| Crystal | Space group | Method | Result |
|---|---|---|---|
| L12-ordered CuAu3 | - | EAM (force field) | volume of the conventional unit cell (4 atoms) 62.84 Å³ |
| W3Ge2Si4 | C222, #21 | PBEsol | cell volume (18 atoms) 249.1 Å³; volume per atom 13.84 Å³ |